r²SCAN+rVV10 predicts that terbium mercury selenide (Tb<sub>5</sub>HgSe<sub>4</sub>) [I4/m, No. 87] has a unit cell volume of 493.8 Å³ and a number of formula units Z of 2.

rev-vdW-DF2 gives thallium calcium selenide (Tl<sub>2</sub>CaSe<sub>2</sub>) [P-3m1, No. 164] a unit cell volume (5 atoms) of 152.8 Å³.

SOGGA predicts that AlW2Ti [Imm2] has a unit cell volume of 123.8 Å³, a number of formula units Z of 2 and a volume per atom of 15.48 Å³.

DFT-PBEsol predicts that Cd<sub>3</sub>Pb<sub>2</sub>STe<sub>4</sub> [R3m, No. 160] has a unit cell volume (hexagonal axes) of 1076 Å³, a number of atoms in the cell of 30 and a volume per atom of 35.87 Å³.

DFT (r2SCAN) predicts that CsClF<sub>2</sub> [Ibam, No. 72] has a unit cell volume (Z = 4) of 371.2 Å³.

hybrid DFT (HSE06) gives Sn<sub>5</sub>S<sub>2</sub>Te<sub>3</sub> [Cm, No. 8] a unit cell volume (20 atoms) of 592.8 Å³.

hybrid DFT (HSE06) gives calcium aluminum phosphide (CaAl<sub>2</sub>P<sub>2</sub>) [R-3m, No. 166] a unit cell volume (hexagonal axes, Z = 3) of 320.1 Å³ and a volume per atom of 21.34 Å³.

rVV10 gives SnPbSeTe [Pmm2, No. 25] a unit cell volume of 132.7 Å³ and a number of atoms in the cell of 4.

DFT-PBEsol gives Pb<sub>3</sub>Be<sub>4</sub>S<sub>3</sub>Te<sub>4</sub> [R3m, No. 160] a unit cell volume (hexagonal axes, Z = 3) of 1057 Å³.

DFT (r2SCAN) predicts that lead cadmium selenide (PbCdSe<sub>2</sub>) [R-3m, No. 166] has a unit cell volume (hexagonal axes, Z = 3) of 311.9 Å³.

DFT-PBE gives yttrium aluminum oxide (Y<sub>3</sub>AlO<sub>6</sub>) [Cm, No. 8] a unit cell volume of 297.1 Å³, a number of formula units Z of 2 and a volume per atom of 14.86 Å³.

MACE-MPA-0+D3(BJ) (machine-learned potential) gives Sb<sub>2</sub>In<sub>2</sub>Se<sub>3</sub>Te<sub>3</sub> [R3m, No. 160] a unit cell volume (hexagonal axes) of 844.5 Å³ and a number of atoms in the cell of 30.